DFT results

WIr3 (Pmmn) / r²SCAN / V_zz at the W nucleus 5.80 ×10²¹ V/m² / η_Q(W) 0.09
CsUPuO6 (Imma) / r²SCAN+U / V_zz at the Cs nucleus -0.24 ×10²¹ V/m² / η_Q(Cs) 0.68 / magnitude of the Cs quadrupole coupling constant 0.020 MHz / highest-frequency Cs NQR line 0.004 MHz
Rb4EuBr6 (R-3c) / r²SCAN+rVV10 / V_zz at the Eu nucleus -0.26 ×10²¹ V/m² / η_Q(Eu) 0.00 / magnitude of the Eu quadrupole coupling constant 5.77 MHz / highest-frequency Eu NQR line 1.73 MHz / V_zz at the Br nucleus 2.49 ×10²¹ V/m² / η_Q(Br) 0.95
MgMn3CrO8 (C2/m) / r²SCAN+U / V_zz at the Mg nucleus 1.40 ×10²¹ V/m² / η_Q(Mg) 0.06 / magnitude of the Mg quadrupole coupling constant 6.74 MHz / highest-frequency Mg NQR line 2.02 MHz / V_zz at the Cr nucleus -0.88 ×10²¹ V/m² / η_Q(Cr) 0.49
EuGa4 (I4/mmm) / r²SCAN / V_zz at the Eu nucleus 3.27 ×10²¹ V/m² / η_Q(Eu) 0.00 / magnitude of the Eu quadrupole coupling constant 71.4 MHz / highest-frequency Eu NQR line 21.4 MHz
Na4PbPd3O8 (C2/m) / r²SCAN / V_zz at the Pb nucleus 22.5 ×10²¹ V/m² / η_Q(Pb) 0.69
VW2B2 (P4/mbm) / r²SCAN / V_zz at the V nucleus -1.33 ×10²¹ V/m² / η_Q(V) 0.00 / magnitude of the V quadrupole coupling constant 1.67 MHz / highest-frequency V NQR line 0.358 MHz / V_zz at the W nucleus -6.61 ×10²¹ V/m² / η_Q(W) 0.20
Sr2PdInO6 (P21/c) / r²SCAN / V_zz at the Sr nucleus -4.58 ×10²¹ V/m² / η_Q(Sr) 0.56 / magnitude of the Sr quadrupole coupling constant 33.8 MHz / highest-frequency Sr NQR line 5.49 MHz / V_zz at the In nucleus 0.98 ×10²¹ V/m² / η_Q(In) 0.74
LaMg2Zn (Cmcm) / r²SCAN / V_zz at the La nucleus 7.68 ×10²¹ V/m² / η_Q(La) 0.93 / magnitude of the La quadrupole coupling constant 38.3 MHz / highest-frequency La NQR line 7.44 MHz / V_zz at the Mg nucleus 0.63 ×10²¹ V/m² / η_Q(Mg) 0.49
YCoIn2 (Cmcm) / r²SCAN / V_zz at the Y nucleus -4.65 ×10²¹ V/m² / η_Q(Y) 0.89 / V_zz at the Co nucleus 4.99 ×10²¹ V/m² / η_Q(Co) 0.88 / magnitude of the Co quadrupole coupling constant 50.7 MHz / highest-frequency Co NQR line 9.94 MHz
Tl3POS3 (P6_3) / r²SCAN+rVV10 / V_zz at the Tl nucleus -7.78 ×10²¹ V/m² / η_Q(Tl) 0.74 / V_zz at the P nucleus -1.64 ×10²¹ V/m² / η_Q(P) 0.00 / V_zz at the O nucleus 8.16 ×10²¹ V/m² / η_Q(O) 0.00
Sr2Cu2TeSF2 (P4mm) / r²SCAN / V_zz at the S nucleus -3.28 ×10²¹ V/m² / η_Q(S) 0.00 / magnitude of the S quadrupole coupling constant 5.51 MHz / highest-frequency S NQR line 2.75 MHz / V_zz at the F nucleus 0.74 ×10²¹ V/m² / η_Q(F) 0.50
AgPt(SO4)2 (C2/m) / r²SCAN / V_zz at the Ag nucleus 4.67 ×10²¹ V/m² / η_Q(Ag) 0.65 / V_zz at the S nucleus -3.82 ×10²¹ V/m² / η_Q(S) 0.41 / magnitude of the S quadrupole coupling constant 6.41 MHz / highest-frequency S NQR line 3.29 MHz
C16H20CoMo6N6O22 (P-1) / r²SCAN+rVV10 / V_zz at the Co nucleus -10.7 ×10²¹ V/m² / η_Q(Co) 0.93 / magnitude of the Co quadrupole coupling constant 109 MHz / highest-frequency Co NQR line 21.1 MHz
RbAuBr6 (P-1) / r²SCAN+rVV10 / V_zz at the Rb nucleus 2.66 ×10²¹ V/m² / η_Q(Rb) 0.50 / magnitude of the Rb quadrupole coupling constant 8.57 MHz / highest-frequency Rb NQR line 4.46 MHz
SrMg5Si3 (Cmcm) / r²SCAN / V_zz at the Sr nucleus 4.27 ×10²¹ V/m² / η_Q(Sr) 0.31 / magnitude of the Sr quadrupole coupling constant 31.5 MHz / highest-frequency Sr NQR line 5.21 MHz